Calculated properties

Mo1 W3 (R-3m, No. 166)
functional: MACE-MPA-0 (machine-learned potential)
unit-cell volume (hexagonal axes): 191.1 Å³
number of formula units Z: 3